Compound; Symmetry; Theory; Result
Al3 W1; I4/mmm; rev-vdW-DF2; "unit cell volume 120.8 Å³; number of formula units Z 2"
SrCa3Zn2; P4mm; r2SCAN meta-GGA; "unit cell volume 191.5 Å³; number of formula units Z 1"
LaNiZnSi; R3m; r2SCAN meta-GGA; unit cell volume (hexagonal axes, Z = 3) 227.2 Å³
YHfP2; R-3m; r²SCAN+SOC; unit cell volume (hexagonal axes, 12 atoms) 240.4 Å³
Sr3La2N4; C2/m; r2SCAN meta-GGA; "unit cell volume 389.3 Å³; number of formula units Z 2; volume per atom 21.63 Å³"
ZrAgIn2; P4/mmm; r²SCAN+rVV10; "unit cell volume 81.86 Å³; number of atoms in the cell 4; volume per atom 20.47 Å³"
Sr8Y3Cu8MnNb4O32; P1; r²SCAN+U; unit cell volume (Z = 1) 689.4 Å³
ZrSnSe4; P2/m; PBE+D3(BJ); unit cell volume (6 atoms) 151.0 Å³
ZrTi2Si3; I4/mmm; SevenNet-l3i5 (machine-learned potential); "unit cell volume 419.8 Å³; number of atoms in the cell 24"
Au2 Cu1 Sr3; Pnma; r²SCAN+rVV10; unit cell volume (24 atoms) 687.8 Å³
Ag1 Au3 In1; P3m1; PET-OMat-S (machine-learned potential); unit cell volume (5 atoms) 105.2 Å³
Bi1 Cd1 Li1; P6₃mc; r²SCAN+D4; "unit cell volume 156.2 Å³; number of atoms in the cell 6"
L21 Pd₂MnIn; -; r2SCAN meta-GGA; unit cell volume (16 atoms) 259.2 Å³
Cs6TaNbPo8; P-43m; SCAN; "unit cell volume 816.0 Å³; number of atoms in the cell 16"
Au2 K1; P6/mmm; PET-MAD-S 1.6 (machine-learned potential); unit cell volume (3 atoms) 85.52 Å³
Ga3 Ge2 Nd3 O10 S3; P-62c; B3LYP; unit cell volume (42 atoms) 669.5 Å³